Computed values

Task: estimate the r2SCAN result for Mo14TaHf in Cmmm, orthorhombic.
Answer: Hf 5d partial density of states at the Fermi level per eV per Hf atom 0.25, Ta 5d partial density of states at the Fermi level per eV per Ta atom 0.29 and Mo 4d partial density of states at the Fermi level per eV per Mo atom 0.44

Q: What does r2SCAN give for Ag4Mg6Ca in P-6m2, hexagonal?
A: The Ca 3d partial density of states at the Fermi level per eV per Ca atom is 0.77 and the Ag 4d partial density of states at the Fermi level per eV per Ag atom is 0.027.

Q: What does r2SCAN give for IrSr2 in C2/m, monoclinic?
A: The Sr 4d partial density of states at the Fermi level per eV per Sr atom is 0.34 and the Ir 5d partial density of states at the Fermi level per eV per Ir atom is 0.49.

Task: estimate the r2SCAN result for Y2Ni3CuGa4 in P-4m2.
Answer: Y 4d partial density of states at the Fermi level per eV per Y atom 0.83, Ni 3d partial density of states at the Fermi level per eV per Ni atom 0.63, Cu 3d partial density of states at the Fermi level per eV per Cu atom 0.14, Ga 4s partial density of states at the Fermi level per eV per Ga atom 0.049 and Ga 4p partial density of states at the Fermi level per eV per Ga atom 0.49

Task: estimate the r2SCAN result for Al3Sr2Si4 in Cmce, orthorhombic.
Answer: Sr 4d partial density of states at the Fermi level per eV per Sr atom 0.22, Al 3p partial density of states at the Fermi level per eV per Al atom 0.091 and Si 3p partial density of states at the Fermi level per eV per Si atom 0.49

Task: estimate the r2SCAN result for PdRh2W in Pmmn, orthorhombic.
Answer: W 5d partial density of states at the Fermi level per eV per W atom 0.63, Rh 4d partial density of states at the Fermi level per eV per Rh atom 0.64 and Pd 4d partial density of states at the Fermi level per eV per Pd atom 0.43

Q: What does r2SCAN give for ScMgAg in P-62m?
A: The Sc 3d partial density of states at the Fermi level per eV per Sc atom is 1.53 and the Ag 4d partial density of states at the Fermi level per eV per Ag atom is 0.044.

Q: What does r2SCAN give for PtPdF5 in C2/c, monoclinic?
A: The Pd 4d partial density of states at the Fermi level per eV per Pd atom is 0.26, the Pt 5d partial density of states at the Fermi level per eV per Pt atom is 0.30 and the F 2p partial density of states at the Fermi level per eV per F atom is 0.045.

Task: estimate the r2SCAN result for Fe3Ru in Pmmn.
Answer: Fe 3d partial density of states at the Fermi level per eV per Fe atom 0.73 and Ru 4d partial density of states at the Fermi level per eV per Ru atom 1.03

Q: What does r2SCAN give for Au2Ca3Sr in Pmc21, orthorhombic?
A: The Sr 4d partial density of states at the Fermi level per eV per Sr atom is 0.76, the Ca 3d partial density of states at the Fermi level per eV per Ca atom is 0.61 and the Au 5d partial density of states at the Fermi level per eV per Au atom is 0.039.

Task: estimate the r2SCAN result for LaPdAs in P-6m2.
Answer: La 5d partial density of states at the Fermi level per eV per La atom 0.45, La 4f partial density of states at the Fermi level per eV per La atom 0.045, Pd 4d partial density of states at the Fermi level per eV per Pd atom 0.043, As 4s partial density of states at the Fermi level per eV per As atom 0.004 and As 4p partial density of states at the Fermi level per eV per As atom 0.084

Q: What does r2SCAN give for Sn2Pt9Ta in P4/mmm, tetragonal?
A: The Ta 5d partial density of states at the Fermi level per eV per Ta atom is 0.46, the Pt 5d partial density of states at the Fermi level per eV per Pt atom is 0.23, the Sn 5s partial density of states at the Fermi level per eV per Sn atom is 0.011 and the Sn 5p partial density of states at the Fermi level per eV per Sn atom is 0.38.

Q: What does r2SCAN+rVV10 give for Bi4PdRh3Sr2 in P-4m2, tetragonal?
A: The Sr 4d partial density of states at the Fermi level per eV per Sr atom is 0.40, the Rh 4d partial density of states at the Fermi level per eV per Rh atom is 0.75, the Pd 4d partial density of states at the Fermi level per eV per Pd atom is 0.30, the Bi 6s partial density of states at the Fermi level per eV per Bi atom is 0.053 and the Bi 6p partial density of states at the Fermi level per eV per Bi atom is 0.47.

Q: What does r2SCAN give for Y2FeCoSi2 in P-4m2?
A: The Y 4d partial density of states at the Fermi level per eV per Y atom is 0.68, the Fe 3d partial density of states at the Fermi level per eV per Fe atom is 0.76, the Co 3d partial density of states at the Fermi level per eV per Co atom is 0.29 and the Si 3p partial density of states at the Fermi level per eV per Si atom is 0.19.

Q: What does r2SCAN give for GaV3CN in P-3m1, trigonal?
A: The V 3d partial density of states at the Fermi level per eV per V atom is 0.90, the Ga 4s partial density of states at the Fermi level per eV per Ga atom is 0.011, the Ga 4p partial density of states at the Fermi level per eV per Ga atom is 0.092, the C 2p partial density of states at the Fermi level per eV per C atom is 0.069 and the N 2p partial density of states at the Fermi level per eV per N atom is 0.099.

Task: estimate the r2SCAN result for AuCu2Pt2 in Cmmm, orthorhombic.
Answer: Pt 5d partial density of states at the Fermi level per eV per Pt atom 0.89, Cu 3d partial density of states at the Fermi level per eV per Cu atom 0.23 and Au 5d partial density of states at the Fermi level per eV per Au atom 0.060

Q: What does r2SCAN give for Pt4IrSc5 in P4/mmm, tetragonal?
A: The Sc 3d partial density of states at the Fermi level per eV per Sc atom is 0.41, the Ir 5d partial density of states at the Fermi level per eV per Ir atom is 0.42 and the Pt 5d partial density of states at the Fermi level per eV per Pt atom is 0.23.

Task: estimate the r2SCAN result for Zn3PdSc2 in Fmmm, orthorhombic.
Answer: Sc 3d partial density of states at the Fermi level per eV per Sc atom 0.78, Pd 4d partial density of states at the Fermi level per eV per Pd atom 0.13 and Zn 3d partial density of states at the Fermi level per eV per Zn atom 0.009

Q: What does r2SCAN give for ScCo2As2 in P4/nmm?
A: The Sc 3d partial density of states at the Fermi level per eV per Sc atom is 0.63, the Co 3d partial density of states at the Fermi level per eV per Co atom is 0.61, the As 4s partial density of states at the Fermi level per eV per As atom is 0.027 and the As 4p partial density of states at the Fermi level per eV per As atom is 0.20.

Q: What does r2SCAN give for La2Pt5Zn3 in Ibam?
A: The La 5d partial density of states at the Fermi level per eV per La atom is 0.38, the La 4f partial density of states at the Fermi level per eV per La atom is 0.048, the Pt 5d partial density of states at the Fermi level per eV per Pt atom is 0.13 and the Zn 3d partial density of states at the Fermi level per eV per Zn atom is 0.007.

Task: estimate the r2SCAN result for PtRh5Mn6 in Cmmm, orthorhombic.
Answer: Mn 3d partial density of states at the Fermi level per eV per Mn atom 0.25, Rh 4d partial density of states at the Fermi level per eV per Rh atom 0.62 and Pt 5d partial density of states at the Fermi level per eV per Pt atom 0.25

Q: What does r2SCAN give for Cu2IrLa8 in C2/m, monoclinic?
A: The La 5d partial density of states at the Fermi level per eV per La atom is 0.79, the La 4f partial density of states at the Fermi level per eV per La atom is 0.093, the Ir 5d partial density of states at the Fermi level per eV per Ir atom is 0.23 and the Cu 3d partial density of states at the Fermi level per eV per Cu atom is 0.092.

Task: estimate the r2SCAN result for Al2Ti6N in I4/mmm, tetragonal.
Answer: Ti 3d partial density of states at the Fermi level per eV per Ti atom 1.15, Al 3p partial density of states at the Fermi level per eV per Al atom 0.14 and N 2p partial density of states at the Fermi level per eV per N atom 0.12

Q: What does r2SCAN give for Fe3MnTi2 in P63/mmc, hexagonal?
A: The Ti 3d partial density of states at the Fermi level per eV per Ti atom is 0.39, the Mn 3d partial density of states at the Fermi level per eV per Mn atom is 0.51 and the Fe 3d partial density of states at the Fermi level per eV per Fe atom is 0.31.